RbSbCl3F (P1)
functional: hybrid DFT (HSE06)
unit cell volume: 199.1 Å³
number of formula units Z: 1